DFT results

tetragonal Cu<sub>2</sub>Mg<sub>5</sub>NiO<sub>8</sub> (P4/mmm); r2SCAN+U; largest atomic moment 1.67 μB; magnetisation 0.00 T; size of the spin polarisation at Fermi level 100 %; lead of parallel spins over the best other order -48 meV per magnetic atom
Ta12MoO33 (C2); r2SCAN meta-GGA; largest shear thickness coupling k2 0.0 %; largest clamped film e31f 0.06 C/m²; largest harvesting figure 0.01 GPa
BaSm2S4 (Pnma), at 300 K; r2SCAN+rVV10; frequency below which heat is carried in 100 nm grains (50%) 55 cm-1; frequency below which heat is carried in 100 nm grains (90%) 108 cm-1
orthorhombic Ag<sub>2</sub>HgSe<sub>4</sub>Sn (Pmn2<sub>1</sub>), silver-on-mercury antisite defect; r2SCAN+rVV10 with HSE06 band edges; transition level above valence band (0/-1) 0.07 eV; transition level below conduction band (0/-1) 0.37 eV
a-Se<sub>84</sub>Sb<sub>9</sub>As<sub>7</sub>; r2SCAN+rVV10 (remark: a learned potential made the glass); density 4.45 g/cm³
monoclinic CuF<sub>6</sub>GaRb (C2); r2SCAN meta-GGA; energy of formation -2.61 eV/atom
rhombohedral Al<sub>2</sub>B<sub>2</sub>O<sub>7</sub>Sr (R-3c), negative charge carriers (e⁻); HSE06 + spin-orbit coupling; Seebeck coefficient at 600 K (doping 1e+18 per cm³) -501 μV/K; Seebeck coefficient at 600 K (doping 1e+19 per cm³) -305 μV/K; Seebeck coefficient at 600 K (doping 1e+20 per cm³) -127 μV/K
orthorhombic AgLi<sub>2</sub>NbS<sub>4</sub> (Pmn2<sub>1</sub>); HSE06 hybrid DFT; theoretical least direct gap 2.84 eV; theoretical band gap with spin-orbit coupling 2.81 eV